DFT results

| Formula | Space group | Functional | Result |
|---|---|---|---|
| Hf2ZrNbS8 | P3m1 | rev-vdW-DF2 | volume of the unit cell 256.5 Å³; number of formula units Z 1 |
| Au2AgSb | P4/mmm | PET-OMat-S (machine-learned potential) | volume of the unit cell 79.19 Å³; number of formula units Z 1; volume per atom 19.80 Å³ |
| cubic GaAs | - | PBE | volume of the unit cell (Z = 4) 191.9 Å³ |
| Pb4SSe3 | Pmm2 | rev-vdW-DF2 | volume of the unit cell 229.3 Å³; number of formula units Z 1 |
| LiCrO2 | R3m | r2SCAN+U | volume of the unit cell (hexagonal axes, 36 atoms) 316.8 Å³ |
| LuCd4O(BO3)3 | Cm | HSE06 | volume of the unit cell (36 atoms) 425.2 Å³ |
| rhombohedral Pb₂SnHg₂Se₅ | R3m, no. 160 | r2SCAN | volume of the unit cell (hexagonal axes) 797.3 Å³; number of formula units Z 3; volume per atom 26.58 Å³ |
| tetragonal Al₂SbP | P4̄m2, no. 115 | PBEsol | volume of the unit cell (4 atoms) 98.23 Å³ |
| monoclinic Mg₆SeS₅ | Pm, no. 6 | PET-OMAD-S+D3(BJ) (machine-learned potential) | volume of the unit cell (Z = 1) 268.9 Å³; volume per atom 22.41 Å³ |
| tetragonal LaCu₂GeSi | I4mm, no. 107 | PET-OMat-S (machine-learned potential) | volume of the unit cell 176.9 Å³; number of formula units Z 2; volume per atom 17.69 Å³ |
| cubic La₃Au₃Sb₄ | I4̄3d, no. 220 | HSE06 | volume of the unit cell 1052 Å³; number of formula units Z 4 |
| rhombohedral Y₄Al₃N₇ | R3m, no. 160 | r2SCAN | volume of the unit cell (hexagonal axes) 499.7 Å³; number of atoms in the cell 42 |
| rhombohedral Mn₂Ni₈Ga₃Al₂Si | R3m, no. 160 | r2SCAN | volume of the unit cell (hexagonal axes, 48 atoms) 563.0 Å³; volume per atom 11.73 Å³ |
| trigonal Pt₃Ag₂Cu | P3̄m1, no. 164 | LDA | volume of the unit cell 86.93 Å³; number of atoms in the cell 6; volume per atom 14.49 Å³ |
| cubic HfRuCu₄ | F4̄3m, no. 216 | r2SCAN | volume of the unit cell (Z = 4) 314.1 Å³ |
| tetragonal TiTa₅Pt₂ | P4̄m2, no. 115 | SG4 | volume of the unit cell 133.6 Å³; number of formula units Z 1 |